Crystal, Space group, Method, Result
La₂Pt₂Si, Immm, r²SCAN, unit cell volume (10 atoms) 222.9 Å³
KCdSb, P4/nmm, r²SCAN, volume of the unit cell 193.1 Å³; number of atoms in the cell 6; volume per atom 32.18 Å³
gadolinium scandate (GdScO₃), Pnma, r²SCAN, conventional cell volume (Z = 4) 250.2 Å³
CuAlW₂O₈, P2, SevenNet-0 (machine-learned potential), conventional cell volume 130.9 Å³; number of atoms in the cell 12
Pd3Te4, C2/m, r²SCAN, unit cell volume 330.4 Å³; number of formula units Z 2
Ga₃AlTeSe₃, P3m1, rev-vdW-DF2, unit-cell volume 423.2 Å³; number of formula units Z 2; volume per atom 26.45 Å³
Cu6Zn6Al, Fmm2, r²SCAN, unit cell volume (Z = 8) 1325 Å³
RbLi₂Sb, R3̄m, WC, "unit cell volume (hexagonal axes, Z = 3) 353.3 Å³"
cobalt monoboride (CoB), Pnma, PBE, cell volume V 62.00 Å³; number of atoms in the cell 8
BaCaZr2O6, P4/mmm, rigid-ion Morse (force field), unit cell volume 143.9 Å³; number of formula units Z 1; volume per atom 14.39 Å³
Ni₂GaO₄, Imma, r²SCAN, unit cell volume 553.3 Å³; number of formula units Z 8; volume per atom 9.880 Å³
Ta₂W₃Mo₂, R3̄m, BEEF-vdW, volume of the conventional unit cell (hexagonal axes) 348.3 Å³; number of formula units Z 3